Formula, Symmetry, Method, Remark, Result
sapphire (aluminium oxide), -, PBE0, -, unit cell volume (hexagonal axes) 253.8 Å³; number of atoms in the cell 30; volume per atom 8.460 Å³
Pd3Se4, C2/m, SG4, -, unit cell volume (14 atoms) 262.4 Å³; volume per atom 18.74 Å³
Mg3Zn5Te8, Pm, DFT-PBE, -, unit cell volume 525.7 Å³; number of formula units Z 1
CaGeH, No. 129, DFT-r2SCAN, -, unit cell volume 103.0 Å³; number of formula units Z 2
PdNiCu4, P4/mmm, HSEsol+SOC, -, unit cell volume (Z = 1) 70.47 Å³
Ag2IrBr6, Fm-3m, DFT-PBEsol, -, unit cell volume (Z = 4) 924.1 Å³
CaCuScSe3, No. 63, DFT-r2SCAN, -, unit cell volume (Z = 4) 517.0 Å³; volume per atom 21.54 Å³
zinc-blende ZnS, F-43m, DFT-PBEsol, -, unit cell volume (8 atoms) 153.2 Å³; volume per atom 19.15 Å³
Li2AgIn, No. 216, HISS, -, unit cell volume 284.8 Å³; number of formula units Z 4
HfN, P63/mmc, DFT-PBEsol, -, unit cell volume 45.34 Å³; number of formula units Z 2; volume per atom 11.33 Å³
Hf3SnO8, No. 215, revTPSS, -, unit cell volume 132.7 Å³; number of atoms in the cell 12
BaTm2MnO5, I4/mcm, PBE+U, -, unit cell volume 497.9 Å³; number of formula units Z 4
Ag3Zn5Al3, P3m1, DFT-r2SCAN, -, unit cell volume (Z = 1) 176.3 Å³; volume per atom 16.03 Å³
Cs2CaZn2Se2S2, C2/m, PBE0, -, unit cell volume (18 atoms) 513.8 Å³
Mn3Ge, No. 139, DFT-PBEsol, not the ground state, unit cell volume 92.09 Å³; number of formula units Z 2
SrLaCuTe3, No. 11, PET-OMat-S (machine-learned potential), -, unit cell volume (Z = 2) 402.7 Å³
MgYRhCu, F-43m, DFT-PBEsol, -, unit cell volume 280.2 Å³; number of atoms in the cell 16; volume per atom 17.51 Å³
AuRuNiSi3, No. 6, DFT-HSE06, -, unit cell volume 162.1 Å³; number of formula units Z 2
HfMoN, P4/nmm, DFT-r2SCAN, -, unit cell volume (Z = 2) 78.84 Å³
Ca6MgIn5, No. 65, DFT-r2SCAN, -, unit cell volume 685.0 Å³; number of formula units Z 2
Y2PtNi, No. 123, HSE12, -, unit cell volume 81.01 Å³; number of atoms in the cell 4
LiNbN2, No. 166, DFT-PBEsol, -, unit cell volume (hexagonal axes) 147.6 Å³; number of formula units Z 3
ZnIn2GeN4, Pm, PET-MAD-S 1.6 (machine-learned potential), -, unit cell volume 108.5 Å³; number of atoms in the cell 8
AuCuBi2O2Se2, No. 115, MACE-MPA-0 (machine-learned potential), -, unit cell volume (Z = 1) 149.6 Å³